DFT results

ordered Hf$_{0.25}$Ti$_{0.75}$N (space group Pm$\bar{3}$m, cubic) by revPBE (remark: doubtful: it includes the strain energy of another functional's geometry) -> excess enthalpy over a mechanical mixture of Fm$\bar{3}$m TiN and Fm$\bar{3}$m HfN 24.24 meV/atom